Simulation summary

With PET-OMat-S (machine-learned potential), we obtain for SrPdAl [P-62m] a volume of the unit cell of 204.9 Å³, a number of formula units Z of 3 and a volume per atom of 22.76 Å³. With r²SCAN, we obtain for Ta$_2$SrBa$_3$O$_9$ [P6$_3$/mmc, #194] a volume of the unit cell of 500.9 Å³ and a number of atoms in the cell of 30. With rSCAN, we obtain for CdPd [Pm$\bar{3}$m, #221] a volume of the unit cell of 33.93 Å³ and a number of formula units Z of 1. With r²SCAN, we obtain for Ca2ZnWO6 [P21/c] a volume of the unit cell (20 atoms) of 233.0 Å³. With GGA-PBEsol, we obtain for CuNaO [I4/mmm, #139] a volume of the unit cell (24 atoms) of 359.0 Å³ and a volume per atom of 14.96 Å³. Calculations on HgZnS2 [P3m1] with r²SCAN yield a volume of the unit cell of 271.3 Å³ and a number of formula units Z of 3. With PET-OMat-S (machine-learned potential), we obtain for MnNaO$_2$ [P$\bar{1}$, #2] a volume of the unit cell (4 atoms) of 45.36 Å³ and a volume per atom of 11.34 Å³. Calculations on SnHf$_3$C$_2$ [P6$_3$/mmc, #194] with r²SCAN yield a volume of the unit cell of 188.6 Å³, a number of formula units Z of 2 and a volume per atom of 15.72 Å³. Calculations on Mg(OH)$_2$·H$_2$O [P1, #1] with vdW-DF-cx yield a volume of the unit cell (Z = 1) of 63.04 Å³. Calculations on Si$_2$P$_2$S [Cmc2$_1$, #36] with GGA-PBEsol yield a volume of the unit cell of 391.3 Å³ and a number of atoms in the cell of 20. Calculations on TiScSrBaO$_6$ [F$\bar{4}$3m, #216] with MS-B86bl yield a volume of the unit cell (40 atoms) of 546.0 Å³. Calculations on Si2CGe [P3m1] with PET-OMAD-S (machine-learned potential) yield a volume of the unit cell of 59.92 Å³, a number of formula units Z of 1 and a volume per atom of 14.98 Å³. Calculations on SrZrO3 [Amm2] with rigid-ion Morse (force field) (remark: doubtful) yield a volume of the unit cell of 143.8 Å³ and a number of formula units Z of 2. Calculations on wurtzite SiGe [P63mc] with PET-MAD-S 1.6 (machine-learned potential) yield a volume of the unit cell (4 atoms) of 85.63 Å³ and a volume per atom of 21.41 Å³. Calculations on Ti$_2$SrBaO$_6$ [I4mm, #107] with LDA (remark: doubtful) yield a volume of the unit cell (20 atoms) of 238.4 Å³ and a volume per atom of 11.92 Å³. Calculations on GaCd$_2$AuS$_4$ [I$\bar{4}$2m, #121] with r²SCAN yield a volume of the unit cell (16 atoms) of 372.0 Å³. Calculations on HgRb$_2$Se$_2$ [Pbam, #55] with r2SCAN+rVV10 yield a volume of the unit cell of 353.6 Å³ and a number of atoms in the cell of 10. Calculations on Cd2Zn3S3Se2 [Imm2] with Stillinger-Weber (force field) yield a volume of the unit cell of 458.0 Å³, a number of atoms in the cell of 20 and a volume per atom of 22.90 Å³. Calculations on Tl$_2$TeI$_6$ [P2$_1$/c, #14] with MS2 yield a volume of the unit cell (18 atoms) of 747.5 Å³. Calculations on Y$_4$SeS$_3$ [Cmmm, #65] with PET-MAD-S 1.6 (machine-learned potential) yield a volume of the unit cell of 349.6 Å³ and a number of formula units Z of 2. Calculations on Cd$_3$Ru$_2$Y [P6/mmm, #191] with SevenNet-0 (machine-learned potential) yield a volume of the unit cell (6 atoms) of 122.8 Å³. With r²SCAN, we obtain for IrRuSb$_2$ [P2$_1$/c, #14] a volume of the unit cell (Z = 4) of 299.4 Å³ and a volume per atom of 18.71 Å³. With r²SCAN, we obtain for NiFeAs$_2$ [Pmma, #51] a volume of the unit cell (8 atoms) of 115.6 Å³. Calculations on Cd2SeTe [P3m1] with SevenNet-l3i5 (machine-learned potential) yield a volume of the unit cell of 132.8 Å³ and a number of formula units Z of 1.